First-principles data

We ran GGA-PBEsol on orthorhombic Cu<sub>9</sub>NiPt<sub>2</sub> (space group No. 65) and found that its cell volume V (Z = 2) is 286.1 Å³.
When SnHgS2 (space group P-3m1) is calculated with GGA-PBEsol, the cell volume V is 100.6 Å³ and the number of atoms in the cell is 4.
When Br3 Cl1 K2 Zn1 (space group P21/m, monoclinic) is calculated with r2SCAN+rVV10, the cell volume V is 431.1 Å³ and the number of atoms in the cell is 14.
We ran GGA-PBE on orthorhombic SnAg<sub>2</sub>BaS<sub>4</sub> (space group No. 23) and found that its cell volume V is 417.6 Å³ and its number of atoms in the cell is 16.
We ran GGA-PBE on rhombohedral PtCoF<sub>6</sub> (space group No. 148) and found that its cell volume V (hexagonal axes, 24 atoms) is 316.8 Å³.
We ran GGA-PBEsol on monoclinic TiNbTaSi<sub>6</sub> (space group No. 3) and found that its cell volume V is 127.5 Å³ and its number of atoms in the cell is 9.
When MgSe2 (space group C2/c) is calculated with PET-OMAD-S (machine-learned potential), the cell volume V (12 atoms) is 287.6 Å³ and the volume per atom is 23.97 Å³.
When tetragonal InWTi<sub>2</sub> (space group No. 123) is calculated with AM05, the cell volume V (Z = 1) is 68.58 Å³.
When monoclinic HfO2 (space group P21/c) is calculated with r²SCAN, the cell volume V (Z = 4) is 138.5 Å³.
When Nb<sub>4</sub>SiC<sub>3</sub> MAX phase is calculated with r²SCAN, the cell volume V is 201.3 Å³, the number of formula units Z is 2 and the volume per atom is 12.58 Å³.
We ran GGA-PBE on orthorhombic AlGaN<sub>2</sub> (space group No. 31) and found that its cell volume V is 89.69 Å³, its number of formula units Z is 2 and its volume per atom is 11.21 Å³.
When rhombohedral ScSbMn<sub>2</sub>O<sub>6</sub> (space group No. 146) is calculated with HISS (remark: not the ground state), the cell volume V (hexagonal axes) is 342.7 Å³ and the number of formula units Z is 3.
When PbB2HfS6 (space group R-3) is calculated with MACE-MPA-0 (machine-learned potential), the cell volume V (hexagonal axes) is 658.9 Å³, the number of formula units Z is 3 and the volume per atom is 21.96 Å³.
When SnSiC2 (space group R3m) is calculated with BLYP, the cell volume V (hexagonal axes) is 167.4 Å³, the number of atoms in the cell is 12 and the volume per atom is 13.95 Å³.
When tetragonal YOF is calculated with r²SCAN, the cell volume V (6 atoms) is 80.09 Å³.
We ran r2SCAN+rVV10 on cubic YKCs<sub>2</sub>I<sub>6</sub> (space group No. 225) and found that its cell volume V is 1959 Å³ and its number of formula units Z is 4.